DFT results

[SevenNet-l3i5 (machine-learned potential)] Rb2HOCl (P2_1/m, monoclinic): unit cell volume = 259.7 Å³, number of formula units Z = 2, volume per atom = 25.97 Å³